Calculated properties

r2SCANh predicts that Ge7STe6 (R-3m) has a cell volume (hexagonal axes, Z = 3) of 1069 Å³. r²SCAN predicts that As2 Ga3 In1 P2 (Pmm2) has a unit cell volume of 182.0 Å³ and a number of formula units Z of 1. PBE gives RuNi3Si4 (Pm) a volume of the unit cell of 100.8 Å³ and a number of formula units Z of 1. OFR2 predicts that Cu1 H2 Hf2 (I4/mmm) has a unit cell volume (10 atoms) of 116.7 Å³ and a volume per atom of 11.67 Å³. EAM (force field) gives Ta6Mo5Co (Immm) a unit cell volume (24 atoms) of 395.2 Å³. PET-OMat-S (machine-learned potential) predicts that Nb6 Pb1 Sn1 (Pm-3) has a unit cell volume (8 atoms) of 153.7 Å³. r²SCAN gives Al5N3PAs (Imm2) a volume of the conventional unit cell of 280.9 Å³, a number of atoms in the cell of 20 and a volume per atom of 14.04 Å³. PBEsol gives As3 In8 Sb5 (C222) a cell volume of 801.5 Å³ and a number of atoms in the cell of 32. r2SCAN+rVV10 predicts that K1 N5 Zr5 (P4/nmm) has a volume of the conventional unit cell of 390.3 Å³, a number of formula units Z of 2 and a volume per atom of 17.74 Å³. PET-MAD-S 1.6+D3(BJ) (machine-learned potential) gives As1 Au1 Ba2 (R-3m) a conventional cell volume (hexagonal axes, 12 atoms) of 440.0 Å³ and a volume per atom of 36.67 Å³. r²SCAN predicts that Mn1 Ni5 (Cmmm) has a cell volume V (12 atoms) of 131.5 Å³. r²SCAN predicts that K2Ta3Se9 (Amm2) has a volume of the unit cell (Z = 2) of 828.2 Å³ and a volume per atom of 29.58 Å³. r²SCAN gives scandium vanadate (P2<sub>1</sub>) a unit-cell volume (12 atoms) of 123.8 Å³ and a volume per atom of 10.32 Å³. r2SCAN+rVV10 gives Nb1 S6 Si1 Sn2 (P1) a cell volume V of 943.6 Å³, a number of atoms in the cell of 40 and a volume per atom of 23.59 Å³. r²SCAN gives In1 Mg2 Y2 (R-3m) a unit cell volume (hexagonal axes) of 402.8 Å³ and a number of formula units Z of 3. r²SCAN gives Sc3 Se4 (R-3m) a unit cell volume (hexagonal axes) of 496.4 Å³ and a number of formula units Z of 3.